Computed values

Bi2GeTe4 in R-3m, Te vacancy, site 6c at 0 0 0.13
functional: DD-RSH-CAM
transition level above valence band (+2/-2): 0.51 eV
transition level below conduction band (+2/-2): 0.34 eV